DFT results

Within DFT (PBE), cubic zinc hexafluorozirconate is found to have a calculated band gap Eg of 6.4 eV.
Within DFT (r2SCAN), Ag2NbTa in P4/mmm, #123 is found to have a calculated band gap Eg of 0.0 eV.
MgLi4SeS2 in R-3m, #166 was studied in hybrid DFT (HSE06), where its calculated band gap Eg equals 4.2 eV.
Within DFT (PBEsol), a L12 scandium trialuminide(111) slab in Pm-3m, #221 (7.1-Å-thick slab) is found to have a calculated band gap Eg of 0.0 eV.
Within HSE06@PBE, Zn3MgLi4As4 in P-43m, #215 is found to have a calculated band gap Eg of 1.7 eV.
Within DFT (r2SCAN), Y3Ir2Ge3 in Cmcm is found to have a calculated band gap Eg of 0.0 eV.
Within optB86b-vdW, NbNaBr4Cl4 in P1, #1 (NM calculation) is found to have a calculated band gap Eg of 1.4 eV.
Within hybrid DFT (HSE06), MgNaAs in P4/nmm, #129 is found to have a calculated band gap Eg of 1.8 eV.
Within r2SCAN+rVV10, La2OC2N4 in C2/c, #15 is found to have a calculated band gap Eg of 3.7 eV.
Within hybrid DFT (HSE06), NbLa2TlO6 in C2/m, #12 is found to have a calculated band gap Eg of 4.4 eV.
Within PBE+D3(BJ), rock-salt cadmium oxide ((111) plane strained biaxially by -1.5%) is found to have a calculated band gap Eg of 0.0 eV. As measured, unstrained CdO (Fm-3m) has an optical gap of 2.5 eV (direct).
Within hybrid DFT (HSE06), TiHfBa2O6 in Fm-3m, #225 is found to have a calculated band gap Eg of 4.0 eV. In experiments on BaHf0.5Ti0.5O3 (alloy, amorphous), the optical gap is 4.6 eV (film, direct allowed transition fit, spectroscopic ellipsometry).
Within DFT (r2SCAN), MgSr2BaSi2O8 in P-3m1, #164 is found to have a calculated band gap Eg of 5.8 eV.
YCeN2 in I41/amd, #141 was studied in DFT (r2SCAN), where its calculated band gap Eg equals 0.0 eV.
Within DFT (r2SCAN), GaScY2N4 in R-3m, #166 is found to have a calculated band gap Eg of 1.0 eV.
LaI2 (lanthanum diiodide) in I4/mmm, #139 was studied in DFT (r2SCAN), where its calculated band gap Eg equals 0.0 eV. Experiment gives it a band gap of 0 eV (metallic, no gap).
Within hybrid DFT (HSE06), LiF (lithium fluoride) in R3m, #160 is found to have a calculated band gap Eg of 10.9 eV. Experiment gives LiF (NaCl structure, Fm-3m) a band gap of 13.6 eV.
Within DFT (r2SCAN), LiAlF4 (lithium tetrafluoroaluminate) in I41md, #109 is found to have a calculated band gap Eg of 8.4 eV.
zinc-blende ZnS in F-43m, #216 (under biaxial strain of +2.4% in the (001) plane, other dimensions fixed) was studied in LDA (VWN), where its calculated band gap Eg equals 1.7 eV. Experimentally, unstrained ZnS (cubic, F-43m) has a band gap of 3.8 eV (single crystal).
Al3HoC3 in P63/mmc, #194 was studied in DFT (PBE) (remark: 4f levels left out), where its calculated band gap Eg equals 0.0 eV.
Within hybrid DFT (HSE06), Ag2WS4 (silver tungsten sulfide) in I-42m, #121 is found to have a calculated band gap Eg of 2.1 eV.
KTlO in P21/m was studied in r2SCAN+rVV10, where its calculated band gap Eg equals 1.6 eV.
CoMn2O4 in Cm was studied in r2SCAN+U, where its calculated band gap Eg equals 0.2 eV.
Within DFT (PBE), cinnabar-type HgSe in P3221 (+2.25% biaxial strain in the (0001) plane, other dimensions held) is found to have a calculated band gap Eg of 0.8 eV. In experiments on unstrained HgSe (F-43m), the band gap is 0.0 eV (zero-gap material).